Simulation summary

orthorhombic Fe5As (space group Cmmm, orthorhombic) by HSE -> net magnetisation 13.66 μB per formula unit
rhombohedral Ni3V2O8 (space group R-3m, rhombohedral) by r2SCAN+rVV10 -> net magnetisation 2.00 μB per formula unit
triclinic VBe7Sn8Sb16 (space group P1, triclinic) by r²SCAN -> net magnetisation 0.00 μB per formula unit
CuPd3O6 (space group Cmmm) by r²SCAN -> net magnetisation 0.00 μB per formula unit
PrPdZn4 (space group P-6m2) by r²SCAN (remark: 4f moments left out) -> net magnetisation 0.00 μB per formula unit
hexagonal ScSiTe (space group P-6m2, hexagonal) by r2SCAN+rVV10 -> net magnetisation 0.00 μB per formula unit
NOI (space group Pnma) by HSE06+D3 -> net magnetisation 0.00 μB per formula unit
monoclinic Cd2Hf3O8 (space group C2/m, monoclinic) by r2SCANh -> net magnetisation 0.00 μB per formula unit
Nd2Pt2O7 (space group Fd-3m) by r²SCAN (remark: 4f moments left out) -> net magnetisation 0.00 μB per formula unit
Mn6CoPtNi4 (space group Amm2) by HSE (remark: another spin order may be lower) -> net magnetisation 29.00 μB per formula unit
Ti4SnTe (space group I4mm) by r2SCAN+rVV10 (remark: the magnetic order is undecided) -> net magnetisation 1.51 μB per formula unit
cubic FeO2 (space group Pa-3, cubic) by r2SCAN+U (remark: the magnetic order is undecided) -> net magnetisation 0.00 μB per formula unit
monoclinic Ta2W2O11 (space group C2, monoclinic) by r2SCAN+rVV10 -> net magnetisation 0.00 μB per formula unit
triclinic Mg8Hg3TcTe12 (space group P1, triclinic) by r2SCAN+rVV10 -> net magnetisation 0.00 μB per formula unit
orthorhombic Fe2PtCo (space group Pmmm, orthorhombic) by GGA-PBEsol (remark: another spin order may be lower) -> net magnetisation 7.23 μB per formula unit
B2 ZrPd (space group Pm-3m) by r²SCAN -> net magnetisation 0.00 μB per formula unit